DFT results

Task: estimate the mBEEF result for hexagonal BaAg2 [P6/mmm].
Answer: cell volume V 92.00 Å³ and number of atoms in the cell 3

Task: estimate the r2SCAN result for cubic ZnMn2Se4 [Fd-3m].
Answer: volume of the conventional unit cell 1210 Å³ and number of atoms in the cell 56

Q: What does rigid-ion Morse (force field) give for Mg4SiGeO8 [P3m1]?
A: The unit cell volume (14 atoms) is 155.3 Å³.

Task: estimate the r2SCAN result for monoclinic Sr3O2(SO4) [C2/m].
Answer: unit cell volume 2466 Å³ and number of formula units Z 16

Task: estimate the GFN1-xTB (tight binding) result for trigonal GeSi2 [P-3m1].
Answer: cell volume 136.2 Å³ and number of atoms in the cell 6

Q: What does r2SCAN give for tetragonal strontium magnesium tungstate?
A: The unit cell volume (20 atoms) is 247.3 Å³.

Q: What does LDA give for trigonal GaSnSe3 [P-31m]?
A: The volume of the unit cell is 248.8 Å³ and the number of atoms in the cell is 10.

Q: What does r2SCAN give for cubic NaMg3NbAs4 [P-43m]?
A: The cell volume (Z = 1) is 251.0 Å³ and the volume per atom is 27.89 Å³.